Calculated properties

Within G0W0 from r²SCAN (with r²SCAN's spin-orbit coupling added), chalcopyrite AgAlSe2 (space group I-42d) is found to have a computed direct QP gap minus fundamental QP gap (G_0W_0, SOC included) of 0.00 eV.